Formula  Theory  Remark  Electron barrier [eV]  Hole barrier [eV]
film of ThTe (111) (Pm-3m) on InSe (0001) (P63/mmc)  r2SCAN+rVV10 with HSE06 band edges  this method failed a lab check: a barrier's change between two metals on one substrate  0.84  0.28